Calculated properties

According to r2SCAN, a dilute Ga solute in Ti2Ge3Si (Pmma) has a ΔH$_{sol}$(Ga) of -0.52 eV, a solution energy of Ga at the solubility limit of -0.44 eV and a misfit volume of Ga of 1.2 Å³.